First-principles data

According to r2SCAN meta-GGA, Cu₅Na₈O₁₀ (space group Cm, no. 8) has a magnetic moment of 0.00 μB per formula unit.
At the optB86b-vdW level, NbOBr₂ (space group C2, no. 5) shows a magnetic moment of 0.00 μB per formula unit.
According to r²SCAN+rVV10, Ba3TiS5 (space group I4/mcm) has a magnetic moment of 0.00 μB per formula unit.
According to r2SCAN meta-GGA, Zn₂Rh (space group Pnma, no. 62) has a magnetic moment of 0.00 μB per formula unit.
According to r2SCAN meta-GGA, PdCr₃ (space group Cmmm, no. 65) has a magnetic moment of 0.00 μB per formula unit.
According to r²SCAN+U, AgCu4(AsO4)3 (space group C2/c) has a magnetic moment of 0.00 μB per formula unit.
According to DFT-LDA, BaAuSn3 (space group I4mm) has a magnetic moment of 0.00 μB per formula unit.
According to r²SCAN+rVV10, Cr₃RbAs₃ (space group P2₁/m, no. 11) has a magnetic moment of 2.39 μB per formula unit.
According to rev-vdW-DF2, Y₂GeI₂ (space group R3̄m, no. 166) has a magnetic moment of 0.00 μB per formula unit.
According to r2SCAN meta-GGA, KLaSnSe4 (space group P21) has a magnetic moment of 0.00 μB per formula unit.
At the r²SCAN+rVV10 level, Lu₄Sr₃O₉ (space group R3̄, no. 148) shows a magnetic moment of 0.00 μB per formula unit.
According to r2SCAN meta-GGA, Ru₄CrNb₅ (space group P4/mmm, no. 123) has a magnetic moment of 0.53 μB per formula unit.
At the r2SCAN meta-GGA level, Pd₂RhCo₂ (space group I4/mmm, no. 139) shows a magnetic moment of 5.88 μB per formula unit.
According to PBEsol+SOC, Co2Pt7 (space group P-31m) has a magnetic moment of 5.85 μB per formula unit.
According to HSE06 hybrid DFT, CrTiN₂ (space group P4/mmm, no. 123) (remark: other calculations of this phase find no net moment) has a magnetic moment of 2.42 μB per formula unit.
According to DFT (PBEsol), L21 GaMnNi₂ has a magnetic moment of 3.94 μB per formula unit.